Crystal; Space group; Functional; Result
intermetallic Hf3Zr6V4Co; P6_3/mmc, no. 194; DFT (PBE); total spin moment per formula unit 0.00 μB
HfV2Se4 (hafnium vanadium selenide); Imma, no. 74; mBEEF; total magnetic moment 0.00 μB/formula unit